Calculated properties

Sr5CaGe2O2 (No. 139); GGA-PBEsol; incompressibility: 52 GPa
Cu6GaSn (No. 25); r²SCAN; reflectivity at 450 nm: 53 %; reflectivity at 550 nm: 33 %; reflectivity at 633 nm: 71 %; reflectivity at 650 nm: 76 %
Y2HfO5 (No. 62); r²SCAN; elastic stiffness constant C44: 87.0 GPa; elastic stiffness constant C55: 70.0 GPa; elastic stiffness constant C66: 85.6 GPa
EuCoOS (No. 186), at 300 K; r²SCAN; upper cut-off frequency enclosing 50% of the integrated spectral thermal conductivity κ(ω): 54 1/cm; upper cut-off frequency enclosing 90% of the integrated spectral thermal conductivity κ(ω): 118 1/cm
Li3MnCr2O6 (No. 2); r²SCAN+U; average volume per atom: 9 Å^3/atom
LaAuAl3 (001) surface (No. 107), terminated by La over Al; r²SCAN; WF: 2.8 eV
FeAsP (P2/m); r²SCAN; distance to the convex hull: 62 meV per atom; atomisation energy per atom: 3.88 eV per atom; ρ: 6.49 g/cm^3
Sn2WO5 (No. 14), at 300 K; r²SCAN+rVV10; third- to second-order force ratio F3/F2 in percent at classical thermal displacements: 15; four-phonon percentage of the total scattering rate of heat-carrying phonons: 12; coherence contribution to lattice thermal conductivity in percent: 28
Sc5Cu4In (No. 123); r²SCAN; unscreened Drude ħω_p: 4.64 eV; lowest bare plasma energy over all polarisations: 4.10 eV; first (lowest) plasmon energy: 12.93 eV; localised surface plasmon Q factor (−ε1/ε2) for 633 nm light: 0.04; solar absorptivity of the opaque material: 45 %; visible transmittance T_vis at a film thickness of 10 nm: 41 %
NiSc7Cl12 (No. 148); r²SCAN; average volume per atom: 23 Å^3/atom
SmScO3 (Pnma), at 600 K; r²SCAN; κL along a: 2.3 W m-1 K-1; lattice thermal conductivity along the b axis: 2.1 W m-1 K-1; lattice thermal conductivity along [001]: 2.5 W m-1 K-1
melilite-type Sr2ZnGe2O7; r²SCAN; elastic stiffness constant C11: 140 GPa; elastic stiffness constant C12: 71.4 GPa; elastic stiffness constant C13: 54.2 GPa; elastic stiffness constant C33: 142 GPa; elastic stiffness constant C44: 32.9 GPa; elastic stiffness constant C66: 48.4 GPa
Cs4HgSb2 (R-3m); r²SCAN+rVV10 shifted to the HSE06 gap; calculated E_onset − Eg: 0.51 eV; direct absorption onset at α = 10 μm⁻¹: 2.25 eV; direct-transition absorption coefficient α(589 nm): 2.6 per μm; ideal solar cell efficiency η (thickness L = 0.5 μm, direct absorption): 16.8 %
Sr3Mn2O8 (R-3m), (01-15) surface, ending in O over 2 O; r²SCAN+U; surface energy per unit area: 0.7 J/m²
AlGeP (No. 156); r²SCAN; mh* (ab plane): 0.27 m0; c-axis hole effective mass: 5.2 m0
ReNCl4 (No. 79), conduction electrons; r²SCAN + SOC (remark: The undoped crystal's own electrons and holes change the coefficient by 10 μV/K or more up to 10¹⁹ per cm³ at 900 K, and the second set's often at heavier doping and lower temperature too. Those values hang on the gap, and on giving electrons and holes the same relaxation time. r2SCAN usually makes a gap too narrow. HSE06 gives these bands a gap of 1.87 eV); 300 K Seebeck coefficient when doped to 1e+18 carriers per cubic centimeter: -594 μV/K; 300 K Seebeck coefficient when doped to 1e+19 carriers per cubic centimeter: -396 μV/K; 300 K Seebeck coefficient when doped to 1e+20 carriers per cubic centimeter: -206 μV/K; 300 K Seebeck coefficient when doped to 1e+21 carriers per cubic centimeter: -68 μV/K